DFT results

We ran r2SCAN on Ag1 O13 Sb5 in Cmcm, orthorhombic and found that its electron effective mass is 0.30 electron masses.